Calculations on a weberite-type La3TaO7(101) slab with the study of adsorption in HSE06 (starting from r2SCAN's structures) yield an adsorption energy E_ads of OH calculated with the HSE06 hybrid functional of 0.97 eV.